Within HSE06, CuF2Li4N (Immm, No. 71) is found to have a unit cell volume (Z = 2) of 190.3 Å³ and a volume per atom of 11.90 Å³.
Within optB88-vdW, FeS4Ti2 (Fd-3m, No. 227) is found to have a unit cell volume (Z = 8) of 1019 Å³ and a volume per atom of 18.19 Å³.
Within r2SCAN, AlIn2Pt2 (P-3m1, No. 164) is found to have a unit cell volume (5 atoms) of 92.70 Å³.
AsC2GeMn4 (P-6m2, No. 187) was studied in r2SCAN, where its unit cell volume equals 91.44 Å³ and its number of formula units Z equals 1.
Within LDA, C8GeSi7 (R3m, No. 160) is found to have a unit cell volume (hexagonal axes) of 495.4 Å³ and a number of formula units Z of 3.
Within r2SCAN, CuNd2O14S2Te2 (P-1, No. 2) is found to have a unit cell volume (21 atoms) of 296.7 Å³.
Within HSE06, Au2Pd3Zr (Cmmm, No. 65) is found to have a unit cell volume of 198.0 Å³ and a number of atoms in the cell of 12.
cubic manganese hexafluorozirconate (Fm-3m, No. 225) was studied in r2SCAN, where its unit cell volume (32 atoms) equals 558.7 Å³.
KNi2AsO6 (P312) was studied in r2SCAN+U, where its unit cell volume equals 133.2 Å³, its number of atoms in the cell equals 10 and its volume per atom equals 13.32 Å³.
Within r2SCAN+rVV10, O2SSb2 (Cc, No. 9) is found to have a unit cell volume of 458.2 Å³ and a number of atoms in the cell of 20.
Within rev-vdW-DF2, CdCl6Ge2 (P-3m1, No. 164) is found to have a unit cell volume (9 atoms) of 228.4 Å³ and a volume per atom of 25.38 Å³.
C3F4 (Pbcn) was studied in r2SCAN+rVV10, where its unit cell volume equals 317.5 Å³ and its number of formula units Z equals 4.
Within r2SCAN, CaNi3Zn2 (Cmmm) is found to have a unit cell volume (Z = 2) of 174.4 Å³.
Within PBEsol, FO4SeTl3 (I4/mcm, No. 140) is found to have a unit cell volume of 657.3 Å³, a number of formula units Z of 4 and a volume per atom of 18.26 Å³.
In2S3 (Pbam) was studied in r2SCAN+rVV10, where its unit cell volume (Z = 4) equals 477.8 Å³.
Ag2Zn3Ga3 (R32) was studied in SG4, where its unit cell volume (hexagonal axes, Z = 3) equals 378.6 Å³ and its volume per atom equals 15.77 Å³.
Within PBEsol, As6In7N (R3m, No. 160) is found to have a unit cell volume (hexagonal axes) of 1103 Å³ and a number of atoms in the cell of 42.
Within PBEsol, Co3Fe3Pt4 (P3m1, No. 156) is found to have a unit cell volume (Z = 1) of 129.1 Å³ and a volume per atom of 12.91 Å³.
As32Be16Ge15V (P-4, No. 81) was studied in r2SCANh, where its unit cell volume (Z = 1) equals 1266 Å³ and its volume per atom equals 19.78 Å³.
TiPt2S2Se4 (P3m1) was studied in rev-vdW-DF2, where its unit cell volume (9 atoms) equals 185.9 Å³.
Within r2SCAN, AuGe3Pd12 (P4/mmm, No. 123) is found to have a unit cell volume of 240.8 Å³ and a number of formula units Z of 1.
Within PET-OMat-S (machine-learned potential), As4In8NSb3 (P3m1, No. 156) is found to have a unit cell volume (16 atoms) of 486.8 Å³.
AgBa3Sr (P21/m, No. 11) was studied in r2SCAN, where its unit cell volume (Z = 2) equals 539.9 Å³.
Mn2Ti7 (C2/m, No. 12) was studied in PET-OMat-S (machine-learned potential), where its unit cell volume equals 278.7 Å³, its number of formula units Z equals 2 and its volume per atom equals 15.49 Å³.